Calculated properties

Cm4Se7S in P1 was studied in r2SCAN meta-GGA, where its calculated E$_g$^SOC equals 0.35 eV. Within r2SCAN meta-GGA, orthorhombic Ge$_2$KPt$_5$ in Immm, #71 is found to have a calculated E$_g$^SOC of 0.00 eV. Within r2SCAN meta-GGA, cubic H$_3$NiYb in Pm-3m, #221 is found to have a calculated E$_g$^SOC of 0.00 eV. Within r2SCAN meta-GGA, orthorhombic Hf$_4$N$_2$Si in Cmcm, #63 is found to have a calculated E$_g$^SOC of 0.00 eV. Ni5PtTe12 in C2/m was studied in r2SCAN+rVV10, where its calculated E$_g$^SOC equals 0.00 eV. A substitutionally disordered alloy of GaP$_{0.969}$N$_{0.031}$ in F-43m, #216 was studied in HSE06 hybrid DFT, where its calculated E$_g$^SOC equals 2.21 eV and its calculated band gap bowing parameter equals 3.28 eV. Within HSE06 hybrid DFT, a substitutionally disordered alloy of As$_2$S$_{2.688}$Se$_{0.312}$ in P2$_1$/c, #14 is found to have a calculated E$_g$^SOC of 2.62 eV, a calculated E$_g$ (direct) of 2.88 eV and a calculated band gap bowing parameter of 0.32 eV. Within r2SCAN meta-GGA, orthorhombic AlAu$_2$Pd$_3$ in Cmmm, #65 is found to have a calculated E$_g$^SOC of 0.00 eV. Within r2SCAN meta-GGA, tetragonal Pt$_5$SiTi in P4/mmm, #123 is found to have a calculated E$_g$^SOC of 0.00 eV. triclinic ordered Sr$_{1.5}$Ca$_{0.5}$NiWO$_6$ in P1, #1 was studied in HSE06 hybrid DFT, where its calculated E$_g$^SOC equals 4.33 eV. In12Bi3Sb in P4/mmm was studied in HSE06 hybrid DFT, where its calculated E$_g$^SOC equals 0.00 eV. Within r2SCAN meta-GGA, Ti4HgGaN2 in P-6m2 is found to have a calculated E$_g$^SOC of 0.00 eV. Within r2SCAN meta-GGA, monoclinic Pt$_3$SiSr$_3$ in C2/m, #12 is found to have a calculated E$_g$^SOC of 0.00 eV. monoclinic Se$_2$SnTa in C2, #5 was studied in r2SCAN meta-GGA, where its calculated E$_g$^SOC equals 0.00 eV. Within r2SCAN meta-GGA, Mg5Ir3 in Cmmm is found to have a calculated E$_g$^SOC of 0.00 eV. Within r2SCAN meta-GGA, Ir2MnGa in P4/mmm is found to have a calculated E$_g$^SOC of 0.00 eV. Within r2SCAN meta-GGA, tetragonal Hf$_2$NTiZr in P4/mmm, #123 is found to have a calculated E$_g$^SOC of 0.00 eV. tetragonal Ca$_2$Ga$_4$Ir$_3$Mn in P-4m2, #115 was studied in r2SCAN meta-GGA, where its calculated E$_g$^SOC equals 0.00 eV. monoclinic PtRh$_2$Zn in C2/m, #12 was studied in r2SCAN meta-GGA, where its calculated E$_g$^SOC equals 0.00 eV. hexagonal BaCsHg$_4$ in P6/mmm, #191 was studied in r2SCAN meta-GGA, where its calculated E$_g$^SOC equals 0.00 eV. A substitutionally disordered alloy of IrAs$_{2.25}$P$_{0.75}$ in Im-3, #204 was studied in HSE06 hybrid DFT, where its calculated E$_g$^SOC equals 0.82 eV, its calculated E$_g$ (direct) equals 1.10 eV and its calculated band gap bowing parameter equals 0.25 eV. trigonal BSTa in P-3m1, #164 was studied in HSE06 hybrid DFT, where its calculated E$_g$^SOC equals 0.00 eV. Within r2SCAN meta-GGA, tetragonal IrMg$_2$Pt$_9$ in P4/mmm, #123 is found to have a calculated E$_g$^SOC of 0.00 eV. monoclinic Cl$_8$Fe$_2$SrTl in C2/m, #12 was studied in r2SCAN+U+rVV10, where its calculated E$_g$^SOC equals 0.00 eV.